crystal, functional, volume increase of the magnetic state relative to the nonmagnetic state [%], magnetic deformation ΣM [%]
C15 HfFe₂, DFT-r2SCAN, 9.44, 1.79